- Mg<sub>6</sub>SiCTe<sub>2</sub> in Fm-3m: PET-OMAD-S (machine-learned potential) unit cell volume (40 atoms) 838.7 Å³
- AgLa<sub>2</sub>C<sub>3</sub>O<sub>9</sub>F in P-6m2: PBEsol conventional cell volume (Z = 1) 194.6 Å³